According to r²SCAN, Mg3Ag4Zn in I4/mmm has a silver electric field gradient (Vzz) of -1.45 ×10²¹ V/m², a ηQ(Ag) of 0.76, a zinc electric field gradient (Vzz) of 0.36 ×10²¹ V/m², a ηQ(Zn) of 0.00, an absolute value of the nuclear quadrupole coupling constant of zinc of 1.07 MHz and a highest Zn NQR frequency of 0.321 MHz.